DFT results

| Crystal | Space group | Case | Method | Remark | Result | lab value |
|---|---|---|---|---|---|---|
| Y2NiIr4Ge3 | P-4m2, #115 | - | r²SCAN | - | DOS at E_F with SOC 0.53 per eV per atom | - |
| Ba2HfO4 | Pbam | - | r²SCAN | - | formation energy per atom -3.28 eV atom⁻¹ | - |
| LuNi2B2C (lutetium nickel borocarbide) | I4/mmm, #139 | - | r2SCAN0 | - | volume 10.3 Å^3/atom | - |
| CaCo2As2 | I4/mmm, #139 | - | r²SCAN | - | slope of ω(P) for the highest-energy phonon 4.0 cm-1/GPa; mode Grüneisen parameter γ(ω_max) 1.29; minimum phonon Gruneisen parameter with a low-frequency cutoff of 50 cm-1 1.2; bulk modulus B 90 GPa | - |
| Li13Si4 | Pbam, #55 | - | HSE06 | - | theoretical band gap E_g 0.00 eV | - |
| LuH2Se2Cl | P21/m, #11 | - | LDA | doubtful: it relaxed to a cell whose proportions differ from the given one's by over 8% | average electron effective mass 0.55 m₀ | - |
| C12H11N3O3 | P-1, #2 | - | r2SCAN+rVV10 | - | theoretical band gap E_g 2.64 eV | - |
| Ca3P4 | Fdd2, #43 | at 300 K | r²SCAN | - | κ_L along a in a single 100 nm grain 2.5 W m⁻¹ K⁻¹; lattice thermal conductivity along the b axis within a single 100 nm grain 2.3 W m⁻¹ K⁻¹; lattice thermal conductivity along the c axis within a single 100 nm grain 2.6 W m⁻¹ K⁻¹ | - |
| CrAs4 | C2/c | - | r²SCAN | - | Fermi-level DOS projected onto Cr 3d orbitals (per eV per Cr atom) 0.84; Fermi-level DOS projected onto As 4s orbitals (per eV per As atom) 0.056; Fermi-level DOS projected onto As 4p orbitals (per eV per As atom) 0.18 | - |
| Ac3V2N6 | I4/mmm | - | r²SCAN | - | reflectivity at 450 nm 33 %; reflectivity at 550 nm 33 %; reflectivity at 633 nm 35 %; reflectivity at 650 nm 35 % | - |
| Y3MgN | R-3c, #167 | - | r²SCAN | - | volume 23.2 Å^3/atom | - |
| CaAs2O6 | P-31m, #162 | - | r²SCAN | - | dE_g/dP 56.7 meV/GPa; theoretical V(dE_g/dV) -6.91 eV; theoretical hydrostatic deformation potential of the lowest direct gap (dE/d ln V) -7.36 eV; B 122 GPa | - |
| amorphous Co57Fe28B15 | - | - | r²SCAN | a learned potential made the glass | isochoric specific heat capacity from harmonic phonons at 100 K 0.229 J/g·K; isochoric specific heat capacity from harmonic phonons at 150 K 0.322 J/g·K; isochoric specific heat capacity from harmonic phonons at 200 K 0.375 J/g·K; isochoric specific heat capacity from harmonic phonons at 250 K 0.408 J/g·K; isochoric specific heat capacity from harmonic phonons at room temperature 0.429 J/g·K; isochoric specific heat capacity from harmonic phonons at 400 K 0.453 J/g·K | - |
| RbPu2SbS8 | Cm, #8 | - | r2SCAN+rVV10 | - | energy above the convex hull 0.0 meV atom⁻¹; cohesive energy (E_coh) 4.21 eV atom⁻¹; ρ_calc 5.22 g/cc; formation enthalpy with spin-orbit coupling -1.252 eV atom⁻¹ | - |
| SrCu6O4 | Pbcn | - | r2SCAN+U | - | total magnetic moment per atom 0.00 Bohr magnetons per atom | - |
| V12AuGa3 | Pmmm, #47 | gap: HSE06, wavelength: 193, period: 100, width: 30, height: 150 | Meep, on PBEsol | - | wire grid polarizer contrast ratio at 193 nm 17.6 dB; wire-grid polarizer transmittance at 193 nm 31 % | - |
| Cd2Zn3S3Te2 | R3m, #160 | - | PBEsol | - | theoretical band gap E_g 0.00 eV | - |
| ordered VW0.5Mo0.5 | P4/mmm, #123 | - | r²SCAN | - | EFG V_zz (Mo) 1.03 ×10²¹ V/m²; Mo-site field-gradient asymmetry parameter 0.00; abs(C_Q) for Mo 0.550 MHz; max. NQR freq. (Mo) 0.165 MHz | - |
| V2Co2SiGe | P-4m2, #115 | - | WC | doubtful: it includes the strain energy of another functional's geometry | mixing enthalpy with respect to F-43m VCoGe and F-43m VCoSi 0.559 meV atom⁻¹ | - |
| TlHoS2 | R-3m, #166 | - | r2SCAN+rVV10 and r2SCAN | - | frequency of the strongest IR mode 179 cm⁻¹; band strength A of the most intense IR absorption 1250 km/mol; summed IR intensity ΣI_IR 1926 km/mol; max. polar LO freq. 293 cm⁻¹ | - |
| MgHgZn2Se4 | P-4m2, #115 | - | r²SCAN | - | frequency of the lowest Γ-point optical mode (negative values denote imaginary frequencies) 26.65 cm⁻¹ | - |
| Ga2NP | Cm, #8 | - | r²SCAN | - | volume 15.5 Å^3/atom | - |
| Ba2Mg3Sn4 | C2/m, #12 | - | r²SCAN | - | ⟨q_Bader⟩(Ba) 1.24 e; ⟨q_Bader⟩(Mg) 1.44 e; ⟨q_Bader⟩(Sn) -1.70 e | - |
| Sc2RhGa | Fm-3m, #225 | - | r²SCAN | - | total magnetic moment per atom 0.00 Bohr magnetons per atom | - |
| CuSbAs2 | I-42d, #122 | - | r2SCAN+rVV10 | - | solar absorptance at zero transmittance 52 %; light transmittance τ_v of a 10 nm layer 27 %; spectral extent of optical hyperbolicity 0.00 eV; average interband contribution to Im(ε) in the 800–2500 nm range 23 | - |
| KO (potassium peroxide) | P-6m2, #187 | - | r²SCAN | - | frequency of the lowest Γ-point optical mode (negative values denote imaginary frequencies) 107.8 cm⁻¹ | - |
| wurtzite aluminum antimonide | P63mc, #186 | - | r²SCAN | - | formation energy per atom -0.26 eV atom⁻¹ | AlSb (zincblende, F-43m): formation enthalpy = -50.2 kJ/mol (300 K) |
| Sr2AsCl | R-3m, #166 | +3% biaxial strain in the (0001) plane | PBEsol | - | volume 30.9 Å^3/atom | - |
| Rb3VO3S | P21/m, #11 | - | r²SCAN | - | E(VB) − E(VB−1) 0.00 eV | - |
| BiScSe3 | R3m, #160 | - | r2SCAN+rVV10 and r2SCAN | - | elastic stiffness constant C11 91.0 GPa; elastic stiffness constant C12 26.8 GPa; elastic stiffness constant C13 16.3 GPa; elastic stiffness constant C33 46.1 GPa; elastic stiffness constant C44 15.2 GPa; elastic stiffness constant C14 -5.6 GPa | - |
| Gd11Y5O24 | C2, #5 | - | r2SCAN and HSE06 | - | elastic stiffness constant C44 69.1 GPa; elastic stiffness constant C55 50.7 GPa; elastic stiffness constant C66 67.7 GPa; elastic stiffness constant C15 0.0 GPa; elastic stiffness constant C25 0.0 GPa; elastic stiffness constant C35 0.0 GPa | - |
| Zr3PdPt2ZnGa2 | Amm2, #38 | - | r²SCAN | - | mean atoms-in-molecules (AIM) basin volume for Zr 13.7 Å3; mean atoms-in-molecules (AIM) basin volume for Pd 20.1 Å3; mean atoms-in-molecules (AIM) basin volume for Pt 24.4 Å3; mean atoms-in-molecules (AIM) basin volume for Zn 15.0 Å3; mean atoms-in-molecules (AIM) basin volume for Ga 15.9 Å3 | - |